DFT results

L12 MnNi3 in Pm-3m
functional: the RPA on formation and cohesion (on r2SCAN's orbitals)
remark: from α-Mn
energy of formation from the elements within the RPA: -0.172 eV per atom

CdAs₂ in I4₁22, #98
functional: the RPA on formation and cohesion (on r2SCAN's orbitals)
energy of formation from the elements within the RPA: -0.115 eV per atom
lab value: formation enthalpy = -17.5 kJ/mol (tetragonal, 298 K)

ZrTi₃N₄ in Cmmm, #65
functional: the RPA on formation and cohesion (on r2SCAN's orbitals)
remark: from hcp Zr and hcp Ti
energy of formation from the elements within the RPA: -1.75 eV per atom

BaLa₂SnTe₂ in P-3m1, #164
functional: the RPA on formation and cohesion (on r2SCAN's orbitals)
remark: from white Sn
energy of formation from the elements within the RPA: -1.55 eV per atom